Simulation summary

Q: What does r2SCAN give for the Cs4RbSiBiAs2(304) surface [P21/m] (remark: perhaps lowered by a distortion)?
A: The γ_surf is 0.19 J/m².

Task: estimate the r2SCAN result for the (100) surface of Ti5GeSi2 [Cmcm].
Answer: γ_surf 2.30 J/m²

Task: estimate the HSE06 result for the Ti4SnBiN2(11-20) surface [P-6m2] (t_film = 4.8 Å) (remark: doubtful: it includes the strain energy of another functional's geometry).
Answer: γ_surf 1.34 J/m²

Task: estimate the r2SCAN result for a (100)-oriented surface of Pr2O2(CO3) [Fmm2].
Answer: γ_surf 1.04 J/m²